Simulation summary

Task: estimate the r2SCAN meta-GGA result for a (21-34) slab of WMg3O6 in R-3 (outermost layer MgO, subsurface MgO2 and MgW2O5, from the bulk band edges).
Answer: surface ionization energy 7.0 eV

Q: What does r2SCAN meta-GGA give for a (20-1) slab of Y4N2Te2Se in C2/m (outermost layer a half layer of Se, subsurface YTe, from the bulk band edges)?
A: The surface ionization energy is 4.8 eV.

Q: What does r2SCAN meta-GGA give for a (100) slab of La2CaO4 in Pnma (outermost layer a half layer of Ca, subsurface O, from the bulk band edges)?
A: The surface ionization energy is 4.2 eV.

Q: What does r2SCAN meta-GGA give for a (001) slab of Na2SrMgP2O8 in C2/c (outermost layer a half layer of Sr, subsurface O, from the bulk band edges)?
A: The surface ionization energy is 5.9 eV.

Task: estimate the HSE06 hybrid DFT result for a (100) slab of Al3InSb4 in P-43m (outermost layer Al (out of InAl), subsurface 2 Sb, from the bulk band edges).
Answer: surface ionization energy 5.5 eV

Task: estimate the r²SCAN+U+rVV10 result for the (0001) surface of RbGd2CuO4 in P-3m1.
Answer: surface ionization energy 0.8 eV

Q: What does r²SCAN+U give for a (11-1) slab of CoMgP4O12 in C2/c (outermost layer O (out of P2O2), subsurface P, O, O, O and 2 O, from the bulk band edges)?
A: The surface ionization energy is 8.9 eV.

Task: estimate the r²SCAN+rVV10 result for a (001) slab of PtRb2S2 in Immm (outermost layer Rb, subsurface PtS2, from the bulk band edges) (remark: The ionisation energy lies outside the usual range, so it may be wrong).
Answer: surface ionization energy 1.8 eV

Task: estimate the HSE06 hybrid DFT result for a (01-1) slab of Cr2CuO6 in P-1 (outermost layer O, subsurface Cr, from the bulk band edges).
Answer: surface ionization energy 8.6 eV

Q: What does r2SCAN meta-GGA give for a (100) slab of NbTmSr2O6 in Imm2 (remark: 4f levels left out)?
A: The surface ionization energy is 5.7 eV.

Task: estimate the r2SCAN meta-GGA result for a (110) slab of BeZnS2 in Pna21 (outermost layer BeS, subsurface BeS, from the bulk band edges).
Answer: surface ionization energy 6.6 eV

Q: What does r²SCAN+rVV10 give for the (100) surface of Cs2Te2 in Pbam (ending in Cs over Te, from the bulk band edges)?
A: The surface ionization energy is 2.3 eV.

Task: estimate the r2SCAN meta-GGA result for a (010) slab of MgTe in Pmmn (14.0 Å film).
Answer: surface ionization energy 6.0 eV

Q: What does r2SCAN meta-GGA give for a (110) slab of CrMnCuO4 in Imma (outermost layer MnCrO2, subsurface 2 O, from the bulk band edges)?
A: The surface ionization energy is 5.1 eV.

Task: estimate the HSE06 hybrid DFT result for the (010) surface of K2BeO2 in P21/c (11.5 Å film).
Answer: surface ionization energy 4.2 eV

Task: estimate the HSEsol result for the (110) surface of M-YTaO4 in C2/c (14.2 Å film).
Answer: surface ionization energy 6.3 eV